Calculated properties

compound & space group & functional & cell volume [Å³] & number of formula units Z \\
\hline
Ga4SnSb2Te & I-4, no. 82 & HSEsol & 456.8 & 2 \\